Simulation summary

Crystal & Symmetry & Theory & Result \\
\hline
ordered In0.75Ga0.25Sb & Cm, no. 8 & PET-MAD-S 1.6 (machine-learned potential) & unit cell volume 534.7 Å³; number of atoms in the cell 16 \\
PbSe3Sn2 & P-3m1, no. 164 & DFT (LDA) & unit cell volume (6 atoms) 157.5 Å³ \\
ScMn2Si2 & I4/mmm & MACE-MPA-0 (machine-learned potential) & unit-cell volume (10 atoms) 145.9 Å³ \\
F4Nb & I4/mmm, no. 139 & r2SCAN+D3(BJ) & volume of the unit cell 131.4 Å³; number of formula units Z 2; volume per atom 13.14 Å³ \\
CsCl-type AuMg & - & PET-MAD-S 1.6 (machine-learned potential) & unit-cell volume (2 atoms) 35.24 Å³ \\
BGa3Mo2Zr3 & P63/mcm, no. 193 & DFT (PBEsol) & unit cell volume (18 atoms) 286.4 Å³ \\
La2O6PdSi & P-1, no. 2 & DFT (r2SCAN) & conventional cell volume 1175 Å³; number of atoms in the cell 80; volume per atom 14.69 Å³ \\
AcCuSi & P63/mmc & DFT (r2SCAN) & cell volume V (6 atoms) 140.0 Å³ \\
CeRu2Si2 & I4/mmm, no. 139 & HSE06+D3 & unit cell volume 164.8 Å³; number of formula units Z 2 \\
periclase (MgO) & - & LAK & unit cell volume 74.21 Å³; number of atoms in the cell 8 \\
AgFeO2 & R-3m, no. 166 & PET-OMat-S (machine-learned potential) & unit-cell volume (hexagonal axes, Z = 3) 141.9 Å³; volume per atom 11.83 Å³ \\
MoO4Rb2 & Fd-3m, no. 227 & DFT (PBE) & unit-cell volume (56 atoms) 1143 Å³ \\
Al4SbAs3 & Pm-3m & DFT (r2SCAN) & cell volume (8 atoms) 157.1 Å³ \\
AgAl2Ni3Ti6 & I4mm, no. 107 & r2SCAN+rVV10 & unit cell volume 352.9 Å³; number of atoms in the cell 24 \\
Ba3S2Se2Sr3Te2 & P2/m, no. 10 & SevenNet-0 (machine-learned potential) & unit cell volume (12 atoms) 426.4 Å³ \\
Hf2N6TiZr3 & Cm, no. 8 & PET-MAD-S 1.6 (machine-learned potential) & unit-cell volume (Z = 2) 278.4 Å³ \\
Cd5Se3Te2 & Imm2, no. 44 & PET-OMat-S+D3(BJ) (machine-learned potential) & unit cell volume 618.9 Å³; number of formula units Z 2; volume per atom 30.94 Å³ \\
CuIn3Sb2Te2 & P-4m2, no. 115 & r2SCAN+rVV10 & volume of the conventional unit cell 257.9 Å³; number of formula units Z 1 \\
As3Rh4Sn & Imm2, no. 44 & DFT (r2SCAN) & unit cell volume (Z = 2) 263.5 Å³ \\
AgBr5Li4 & I4/mmm, no. 139 & DFT (PBE) & unit cell volume 444.1 Å³; number of atoms in the cell 20 \\
AsMg4N6P & Cm, no. 8 & optPBE-vdW & conventional cell volume 281.4 Å³; number of formula units Z 2; volume per atom 11.72 Å³ \\
IrMoSi & Pnma, no. 62 & DFT (PBEsol) & unit cell volume 167.5 Å³; number of atoms in the cell 12; volume per atom 13.96 Å³ \\
Zr4C3N & Pm-3m & MACE-MPA-0 (machine-learned potential) & volume of the conventional unit cell 103.0 Å³; number of atoms in the cell 8 \\
CHf2N2Zr & I4mm, no. 107 & DFT (PBEsol) & unit cell volume 141.5 Å³; number of atoms in the cell 12 \\